Computed values

NiZn2Zr [Pmmn]; r²SCAN; second-order elastic constant C11 219 GPa; second-order elastic constant C12 96.5 GPa; second-order elastic constant C13 109 GPa; second-order elastic constant C22 182 GPa; second-order elastic constant C23 112 GPa; second-order elastic constant C33 152 GPa
AgRh4Sc5 [P4/mmm]; r²SCAN; volume 17.2 Å³ per atom
HoPS [Pnma], at 600 K; r²SCAN; cubic force at classical thermal amplitudes (% of harmonic) 23; four-phonon percentage of the total scattering rate of heat-carrying phonons 10; tunnelling contribution as a percentage of thermal conductivity 7
IrNa4O5 (101) [I4]; r²SCAN (remark: may be polar); surface energy σ 0.67 J/m²
CrMo7 [R-3m]; r²SCAN; first-neighbor distance r(Cr–Cr) 2.68 Å; NN Mo–Cr separation 2.70 Å; first-neighbor distance r(Mo–Mo) 2.71 Å
InNbS2 [P-6m2]; r²SCAN; mean net atomic charge of In from Bader analysis 0.40 e; mean net atomic charge of Nb from Bader analysis 1.58 e; mean net atomic charge of S from Bader analysis -0.99 e
N2OSr4 [P4122]; r²SCAN; formation energy from the elements -1.27 eV per atom
Ir6Y5Zr [Cmmm]; r²SCAN; Y 4d contribution to N(EF) in states per eV per Y atom 0.17; Zr 4d contribution to N(EF) in states per eV per Zr atom 0.26; Ir 5d contribution to N(EF) in states per eV per Ir atom 0.41
NbS3Se5W3 [P3m1], at 1 GPa; rev-vdW-DF2; volume 19.4 Å³ per atom
Pnma Co2Si(001) on C2/c Nb2O5(100); r2SCAN+rVV10 with HSE06 band edges (remark: this method failed a lab check: a barrier's change between two metals on one substrate); φBn 0.270 eV; φBp 3.84 eV
Hf3NiSb2Ti3 [P-62m], 121Sb Mössbauer spectrum; r²SCAN; Sb isomer shift relative to InSb 2.45 mm/s; quadrupole coupling eQV_zz at the Sb site 0.74 mm/s; antimony electric field gradient (Vzz) -1.69 ×10²¹ V/m²; EFG asymmetry parameter η at the Sb site 0.16
AlIr3Pd3Pt [C2/c]; HSE06; near-Fermi-level density of states (DOS, window half-width ≈ 0.4 eV) 0.669 states/eV per atom
Na3PaI2Cl6 [C2/m]; HSE06; computed E_gap 2.16 eV
AuNi4Sc [F-43m]; r²SCAN; compression modulus 167 GPa
GeLi2S3 [Cc]; GGA-PBEsol (remark: doubtful); hole conductivity effective mass (directional harmonic mean) 0.768 m0
Cl6Li2SrV [R3]; r2SCAN+U; valence-band effective DOS at 300 K 1.4e+21 per cm³; E(VB) − E(VB−1) in the spin channel of the valence-band maximum 0.00 eV; energy offset to the valence-band maximum of the other spin channel 2.21 eV
BrFTl [Pm]; r2SCAN+rVV10 shifted to the HSE06 gap; computed energy difference ΔE (absorption onset minus band gap) 0.22 eV; threshold energy for direct absorption of 10 per micrometer 3.36 eV; direct absorption coefficient at 589 nm 0.00 per μm; ideal solar cell efficiency for a 0.5 μm thick absorber with direct absorption only 7.4 %
CuGeLa3S7 [P63], H(i), in the growth that favours it most; r2SCAN with HSE06 band edges; energy of formation for net charge +1 with the electron chemical potential at the VBM 0.34 eV; energy of formation for net charge -1 with the electron chemical potential at the VBM 3.34 eV
ScTaCoRu [F-43m]; r2SCAN + spin-orbit coupling; magnetic polarization J (spin only) 0.20 T
Bi2In6Sn [C2/m]; r2SCAN+rVV10; mean net atomic charge of In from Bader analysis 0.12 e; mean net atomic charge of Sn from Bader analysis -0.18 e; mean net atomic charge of Bi from Bader analysis -0.29 e
AlAs7Ga6 [I-4m2]; r²SCAN (remark: without LO-TO splitting); top zone-centre optical mode 388 cm-1
PdAuSb2 [P-3m1], at 2 GPa; r²SCAN; lattice parameter a 4.258 Å; length of lattice vector c 5.550 Å; ρ 10.42 g/cm³; mean nearest-neighbor separation 2.760 Å
rock-salt MnO [Fm-3m]; r²SCAN; net magnetic moment μ 0.00 μB/atom
rhombohedral Al4C3 [R-3m], +2.4% uniaxial strain along [11-20], other dimensions held; PBEsol+D3; computed E_gap 0.97 eV [experiment: unstrained Al4C3 (R-3m): band gap 2.0 eV (approximate value)]